DFT results

When Li2MgBr4 (lithium magnesium bromide) (Cmmm) is calculated with PBEsol, the unit cell volume (Z = 2) is 320.6 Å³.
We ran r2SCAN+rVV10 on LaBr2F (R3m) and found that its unit cell volume (hexagonal axes) is 321.2 Å³ and its number of atoms in the cell is 12.
We ran HSE06 on Cs2YBiS4 (P2/m) and found that its unit cell volume (Z = 1) is 238.1 Å³ and its volume per atom is 29.76 Å³.
When LiH2OCl (Cmcm) is calculated with PBE+D3, the unit-cell volume (Z = 8) is 435.8 Å³.
When Li4CuNI2 (Immm) is calculated with PBEsol, the unit cell volume is 310.2 Å³ and the number of atoms in the cell is 16.
We ran MACE-MPA-0 (machine-learned potential) on Cd7Sb (cadmium antimonide) (P4/mmm) and found that its unit cell volume (Z = 1) is 188.7 Å³.
When CuNiFeKrS4 (P21/m) is calculated with r2SCAN+rVV10, the volume of the conventional unit cell is 366.6 Å³, the number of formula units Z is 2 and the volume per atom is 22.91 Å³.
When Ga3Al2P4Sb (Cm) is calculated with PET-MAD-S 1.6 (machine-learned potential), the unit cell volume (20 atoms) is 437.2 Å³ and the volume per atom is 21.86 Å³.
We ran PBEsol on AgAuO2 (silver gold oxide) (Cmcm) and found that its unit cell volume is 234.1 Å³, its number of formula units Z is 4 and its volume per atom is 14.63 Å³.
When AgSnF6 (P-1) is calculated with r2SCAN, the volume of the conventional unit cell (Z = 1) is 116.2 Å³.
We ran r2SCAN on Ca2ZrO4 (Pbam) and found that its cell volume V is 185.1 Å³ and its number of formula units Z is 2.
When MoGeBi (I4/mmm) is calculated with r2SCAN+rVV10, the cell volume (12 atoms) is 259.3 Å³.
We ran PBEsol on VMo3 intermetallic (Fm-3m) and found that its volume of the conventional unit cell is 235.3 Å³, its number of formula units Z is 4 and its volume per atom is 14.71 Å³.
When Zr2FeCo3 intermetallic (R-3m) is calculated with r2SCAN, the volume of the conventional unit cell (hexagonal axes) is 256.9 Å³ and the number of formula units Z is 3.
When RbYbSe2 (rubidium ytterbium selenide) (R-3m) is calculated with r2SCAN (remark: doubtful: two programs disagree under PBEsol), the volume of the conventional unit cell (hexagonal axes) is 354.8 Å³ and the number of atoms in the cell is 12.
When VFe2Al (Fm-3m) is calculated with r2SCAN, the cell volume is 181.1 Å³ and the number of atoms in the cell is 16.